Computed values

AlCoPt2 [I4/mmm] was studied in r2SCAN, where its total spin moment per formula unit equals 2.2 μB.
NbGa2 [Cmcm] was studied in r2SCAN, where its total spin moment per formula unit equals 0.00 μB.
pyrochlore La2O7Zr2 was studied in r2SCAN, where its total spin moment per formula unit equals 0.00 μB.
Within r2SCAN, K2NaO6Os [Fmm2] is found to have a total spin moment per formula unit of 0.00 μB.